Calculated properties

According to anisotropic Eliashberg theory in r2SCAN, BaC (C2/m) has a superconducting temperature by anisotropic Eliashberg theory in r2SCAN of 0.0 K.